Within r²SCAN+rVV10, C$_{8}$H$_{5}$BrCl$_{3}$N$_{3}$ in P2$_{1}$/m is found to have a volume of the unit cell of 532.8 Å³, a number of formula units Z of 2 and a volume per atom of 13.32 Å³. Within r2SCAN, LuPt$_{2}$Si$_{2}$ in P4/nmm is found to have a volume of the conventional unit cell of 167.5 Å³, a number of formula units Z of 2 and a volume per atom of 16.75 Å³. Within r²SCAN+rVV10, Y$_{7}$Ru$_{2}$Rh$_{4}$Cl$_{2}$ in I4/mmm is found to have a volume of the conventional unit cell (Z = 2) of 609.0 Å³. Within HSE06, Rb$_{3}$IO$_{5}$ in Cmcm is found to have a unit cell volume (Z = 4) of 721.1 Å³.